DFT results

With DFT (r2SCAN), we obtain for Sr₃Y₂Pd₅ [P4/mmm, no. 123] an energy of formation of -0.7 eV/atom.
Calculations on Cr₃(BO₃)₂ [P2/m, no. 10] with r²SCAN+U yield an energy of formation of -2.2 eV/atom.